Simulation summary

[r2SCAN meta-GGA] GaVO₄ (gallium vanadate) in I-4, #82: highest zone-centre vibrational wavenumber excluding the longitudinal-optical (LO) shift = 983 1/cm, scattering efficiency S of the strongest band at Raman shifts from 120 to 400 cm⁻¹ = 92.3 10⁻⁹ per cm and steradian, area of the most intense Raman band in the 120–400 cm⁻¹ range as a percentage of the full-spectrum area = 28 %, total Raman efficiency S_tot in the 120–400 cm⁻¹ window without LO lines = 195.6 10⁻⁹ per cm and steradian